{"formula": "Mg₂CoSe₃", "sg": "Cmc2₁, no. 36", "xc": "r2SCAN", "mass density [g cm⁻³]": 3.85, "energy relative to competing phases [meV per atom]": 32, "energy of cohesion [eV/atom]": 3.67}
{"formula": "La6CoIn2C", "sg": "R-3", "xc": "r2SCAN", "mass density [g cm⁻³]": 6.34}
{"formula": "Sr₈Au₃Si₁₂", "sg": "Cmm2, no. 35", "xc": "r2SCAN", "mass density [g cm⁻³]": 4.83, "energy relative to competing phases [meV per atom]": 20, "energy of cohesion [eV/atom]": 4.13, "density of states at the Fermi energy [per eV per atom]": 0.21}
{"formula": "Sr₄CoFeN₄", "sg": "P2₁/m, no. 11", "xc": "r2SCAN", "mass density [g cm⁻³]": 4.69, "energy relative to competing phases [meV per atom]": 37, "energy of cohesion [eV/atom]": 4.28}
{"formula": "Sc₄Ti₃WN₈", "sg": "R3̄m, no. 166", "xc": "r2SCAN", "mass density [g cm⁻³]": 6.22, "energy of cohesion [eV/atom]": 6.64, "density of states at the Fermi energy [per eV per atom]": 0.34}
{"formula": "a-(Al₂O₃)₀.₄₁₈(SiO₂)₀.₅₈₂", "xc": "r2SCAN+rVV10", "remark": "a learned potential made the glass", "ρ [g cm⁻³]": 2.71}
{"formula": "Ca₃Ni₃Au₂", "sg": "R3̄m, no. 166", "xc": "r2SCAN", "mass density [g cm⁻³]": 7.59, "energy relative to competing phases [meV per atom]": 102, "energy of cohesion [eV/atom]": 3.76, "density of states at the Fermi energy [per eV per atom]": 0.48}
{"formula": "NaLi₂Bi", "sg": "Fm3̄m, no. 225", "xc": "r2SCAN", "mass density [g cm⁻³]": 4.86, "energy relative to competing phases [meV per atom]": -10, "energy of cohesion [eV/atom]": 2.24}
{"formula": "Mo₂PdCu", "sg": "I4/mmm, no. 139", "xc": "r2SCAN", "mass density [g cm⁻³]": 10.51, "energy relative to competing phases [meV per atom]": 207, "energy of cohesion [eV/atom]": 4.67, "density of states at the Fermi energy [per eV per atom]": 0.93}
{"formula": "La₈In₂Ga", "sg": "Immm, no. 71", "xc": "r2SCAN", "mass density [g cm⁻³]": 6.51}
{"formula": "AsSe₂", "sg": "C2, no. 5", "xc": "r2SCAN+rVV10", "mass density [g cm⁻³]": 4.87, "energy relative to competing phases [meV per atom]": 15, "energy of cohesion [eV/atom]": 2.92}
{"formula": "VRu₃", "sg": "P6₃/mmc, no. 194", "xc": "r2SCAN", "mass density [g cm⁻³]": 10.94, "energy relative to competing phases [meV per atom]": 71, "energy of cohesion [eV/atom]": 6.01, "density of states at the Fermi energy [per eV per atom]": 1.25}
{"formula": "MnS5F", "sg": "P1", "xc": "r2SCAN+rVV10", "mass density [g cm⁻³]": 2.71}
{"formula": "Cu₂Ga₂TaSe₅", "sg": "P1, no. 1", "xc": "r2SCAN+rVV10", "mass density [g cm⁻³]": 6.54, "energy relative to competing phases [meV per atom]": 76, "energy of cohesion [eV/atom]": 4.18, "density of states at the Fermi energy [per eV per atom]": 0.22}
{"formula": "ZrAu2AsP", "sg": "Pmmn", "xc": "r2SCAN+rVV10", "mass density [g cm⁻³]": 11.07, "energy relative to competing phases [meV per atom]": 46, "energy of cohesion [eV/atom]": 4.63, "density of states at the Fermi energy [per eV per atom]": 0.29}
{"formula": "Cu₂SnSe₂S", "sg": "Cc, no. 9", "xc": "r2SCAN", "mass density [g cm⁻³]": 5.45, "energy relative to competing phases [meV per atom]": 32, "energy of cohesion [eV/atom]": 3.52}
{"formula": "a-Sb₁₃Te₃₇Se₂₃S₂₇ (at.%)", "xc": "r2SCAN+rVV10", "remark": "a learned potential made the glass", "ρ [g cm⁻³]": 4.75}
{"formula": "amorphous Al92Hf8 oxynitride with 17% N", "xc": "r2SCAN+rVV10", "remark": "a learned potential made the glass", "ρ [g cm⁻³]": 3.857, "Young modulus [GPa]": 183.525, "average coordination number of the cations": 4.601, "bond length averaged over all bonds [Å]": 1.857, "ΔEf [eV/atom]": -2.901}
{"formula": "a-(ZrO₂)₀.₅₈₅(TiO₂)₀.₂₆₇(HfO₂)₀.₁₂₃(Nb₂O₅)₀.₀₂₆", "xc": "r2SCAN+rVV10", "remark": "a learned potential made the glass", "ρ [g cm⁻³]": 5.595, "Young modulus [GPa]": 134.390, "average coordination number of the cations": 6.345, "bond length averaged over all bonds [Å]": 2.080, "ΔEf [eV/atom]": -3.539}
{"formula": "Ba3Lu2O6", "sg": "I4/mmm", "xc": "PBEsol", "mass density [g cm⁻³]": 7.37, "energy relative to competing phases [meV per atom]": 15}
{"formula": "FeGa", "sg": "Pm3̄m, no. 221", "case": "spin-restricted", "xc": "r2SCAN", "mass density [g cm⁻³]": 8.96, "energy of cohesion [eV/atom]": 3.52, "density of states at the Fermi energy [per eV per atom]": 1.587}
{"formula": "Ba₃Fe₂O₈", "sg": "C2/m, no. 12", "xc": "r2SCAN", "mass density [g cm⁻³]": 5.36, "energy relative to competing phases [meV per atom]": 22, "energy of cohesion [eV/atom]": 5.14}
{"formula": "LaCuSb", "sg": "P6₃/mmc, no. 194", "xc": "r2SCAN", "mass density [g cm⁻³]": 7.220, "mean NN distance [Å]": 2.849, "lattice parameter a [Å]": 4.495, "lattice parameter c [Å]": 17.04, "avg. NN distance at the Cu site (7 neighbors) [Å]": 2.862}
{"formula": "Ba₃CrSe₅", "sg": "P6₃/mcm, no. 193", "xc": "r2SCAN", "mass density [g cm⁻³]": 5.64, "energy relative to competing phases [meV per atom]": 53, "energy of cohesion [eV/atom]": 4.26, "density of states at the Fermi energy [per eV per atom]": 0.07}
{"formula": "NbFeSb", "sg": "F-43m", "xc": "r2SCAN", "mass density [g cm⁻³]": 8.64, "energy of cohesion [eV/atom]": 4.80}
{"formula": "Co₃B (tricobalt boride)", "sg": "Cmcm, no. 63", "xc": "r2SCAN", "mass density [g cm⁻³]": 8.48, "energy relative to competing phases [meV per atom]": 47, "energy of cohesion [eV/atom]": 5.19, "density of states at the Fermi energy [per eV per atom]": 0.80, "observed": "Co3B (orthorhombic, Pnma): density 8.13 g/cm³ (theoretical density)"}
{"formula": "chalcopyrite magnesium germanium arsenide", "xc": "r2SCAN+rVV10", "mass density [g cm⁻³]": 4.20, "energy relative to competing phases [meV per atom]": 13, "energy of cohesion [eV/atom]": 3.35}
{"formula": "NiFeN", "sg": "P4/mmm, no. 123", "xc": "r2SCAN", "mass density [g cm⁻³]": 7.31, "energy relative to competing phases [meV per atom]": 97, "energy of cohesion [eV/atom]": 4.73, "density of states at the Fermi energy [per eV per atom]": 0.58}
{"formula": "a-As₉Sb₁₉Te₆₅Se₇ (at.%)", "xc": "r2SCAN+rVV10", "remark": "a learned potential made the glass", "ρ [g cm⁻³]": 5.68}
{"formula": "ScPdP", "sg": "Pnma, no. 62", "xc": "r2SCAN", "mass density [g cm⁻³]": 6.40, "energy relative to competing phases [meV per atom]": -58, "energy of cohesion [eV/atom]": 5.17, "density of states at the Fermi energy [per eV per atom]": 0.03}
{"formula": "amorphous In75Si13Sn12 oxide", "xc": "r2SCAN+rVV10", "remark": "a learned potential made the glass", "ρ [g cm⁻³]": 6.241, "Young modulus [GPa]": 101.765, "average coordination number of the cations": 5.422, "bond length averaged over all bonds [Å]": 2.090, "ΔEf [eV/atom]": -1.947}
{"formula": "LiGaS₂ (lithium thiogallate)", "sg": "I4̄2d, no. 122", "xc": "r2SCAN+rVV10", "mass density [g cm⁻³]": 2.97, "energy of cohesion [eV/atom]": 3.89, "observed": "LiGaS2 (Pna21): density 2.94 g/cm³ (calculated X-ray density)"}